Zr₃CS₃ (space group P2₁/m) by r²SCAN -> Zr 4d partial density of states at the Fermi level per eV per Zr atom 0.42, C 2p partial density of states at the Fermi level per eV per C atom 0.041, S 3p partial density of states at the Fermi level per eV per S atom 0.073
Ti5MnRu6 (space group Immm) by r²SCAN -> Ti 3d partial density of states at the Fermi level per eV per Ti atom 0.37, Mn 3d partial density of states at the Fermi level per eV per Mn atom 0.68, Ru 4d partial density of states at the Fermi level per eV per Ru atom 0.42
ZrPdIn (space group P-62m) by r²SCAN -> Zr 4d partial density of states at the Fermi level per eV per Zr atom 0.87, Pd 4d partial density of states at the Fermi level per eV per Pd atom 0.19, In 5s partial density of states at the Fermi level per eV per In atom 0.019, In 5p partial density of states at the Fermi level per eV per In atom 0.14
Ti₂NbV₂B₆ (space group Cmmm) by r²SCAN -> Ti 3d partial density of states at the Fermi level per eV per Ti atom 0.44, Nb 4d partial density of states at the Fermi level per eV per Nb atom 0.26, V 3d partial density of states at the Fermi level per eV per V atom 0.56, B 2p partial density of states at the Fermi level per eV per B atom 0.041
YInSn (space group P3m1) by r²SCAN -> Y 4d partial density of states at the Fermi level per eV per Y atom 0.12, In 5s partial density of states at the Fermi level per eV per In atom 0.016, In 5p partial density of states at the Fermi level per eV per In atom 0.057, Sn 5s partial density of states at the Fermi level per eV per Sn atom 0.014, Sn 5p partial density of states at the Fermi level per eV per Sn atom 0.036
SrPdIn₃ (space group Pnma) by r²SCAN -> Sr 4d partial density of states at the Fermi level per eV per Sr atom 0.40, Pd 4d partial density of states at the Fermi level per eV per Pd atom 0.19, In 5s partial density of states at the Fermi level per eV per In atom 0.053, In 5p partial density of states at the Fermi level per eV per In atom 0.35
Mg₅Cu₂Ga₅ (space group C2/m) by r²SCAN -> Cu 3d partial density of states at the Fermi level per eV per Cu atom 0.088, Ga 4s partial density of states at the Fermi level per eV per Ga atom 0.073, Ga 4p partial density of states at the Fermi level per eV per Ga atom 0.46
Ta₇Nb₅ (space group Immm) by r²SCAN -> Ta 5d partial density of states at the Fermi level per eV per Ta atom 1.09, Nb 4d partial density of states at the Fermi level per eV per Nb atom 1.14
BaYMn₂O₆ (space group C2/m) by r²SCAN+U -> Ba 5d partial density of states at the Fermi level per eV per Ba atom 0.004, Y 4d partial density of states at the Fermi level per eV per Y atom 0.011, Mn 3d partial density of states at the Fermi level per eV per Mn atom 0.33, O 2p partial density of states at the Fermi level per eV per O atom 0.080
Li₂Sm₂Ge₃ (space group Cmcm) by r²SCAN -> Sm 5d partial density of states at the Fermi level per eV per Sm atom 0.33, Ge 4s partial density of states at the Fermi level per eV per Ge atom 0.009, Ge 4p partial density of states at the Fermi level per eV per Ge atom 0.16
Sr₂Ag₃In₄Sn (space group P4̄m2) by r²SCAN -> Sr 4d partial density of states at the Fermi level per eV per Sr atom 0.40, Ag 4d partial density of states at the Fermi level per eV per Ag atom 0.056, In 5s partial density of states at the Fermi level per eV per In atom 0.050, In 5p partial density of states at the Fermi level per eV per In atom 0.50, Sn 5s partial density of states at the Fermi level per eV per Sn atom 0.041, Sn 5p partial density of states at the Fermi level per eV per Sn atom 0.25
Ta₂RhAu (space group Pmmm) by r²SCAN -> Ta 5d partial density of states at the Fermi level per eV per Ta atom 0.85, Rh 4d partial density of states at the Fermi level per eV per Rh atom 0.37, Au 5d partial density of states at the Fermi level per eV per Au atom 0.15
Y₄NiRh₂ (space group R3̄m) by r²SCAN -> Y 4d partial density of states at the Fermi level per eV per Y atom 0.46, Ni 3d partial density of states at the Fermi level per eV per Ni atom 0.19, Rh 4d partial density of states at the Fermi level per eV per Rh atom 0.18
La₄Ni₃Ag (space group Pmm2) by r²SCAN -> La 5d partial density of states at the Fermi level per eV per La atom 0.95, La 4f partial density of states at the Fermi level per eV per La atom 0.092, Ni 3d partial density of states at the Fermi level per eV per Ni atom 0.35, Ag 4d partial density of states at the Fermi level per eV per Ag atom 0.046
Sr₃Mg₃Ag₈ (space group Immm) by r²SCAN -> Sr 4d partial density of states at the Fermi level per eV per Sr atom 0.53, Ag 4d partial density of states at the Fermi level per eV per Ag atom 0.027